PBEsol+DMFT gives tetragonal RuGeSi (001) [P4/nmm, #129] (10.7-Å-thick slab) a γ_el of 2.163 mJ/(mol K²).
r2SCAN gives NaCdAlF6 [Pnma] an isochoric molar heat capacity at 50 K of 35.1 J/(mol K), an isochoric molar heat capacity at 100 K of 88.2 J/(mol K), an isochoric molar heat capacity at 200 K of 154.8 J/(mol K), an isochoric molar heat capacity at 298 K of 185.4 J/(mol K), an isochoric molar heat capacity at 600 K of 213.3 J/(mol K) and an isochoric molar heat capacity at 1000 K of 220.5 J/(mol K).